Simulation summary

TiZn4Zr (F-43m); PBEsol+DMFT; electronic heat capacity coefficient γ 37.926 mJ/(mol K²)
Al12CoPt3 (P4/mmm), -2.25% biaxial strain in the (001) plane; PBEsol+DMFT; electronic heat capacity coefficient γ 18.46 mJ/(mol K²)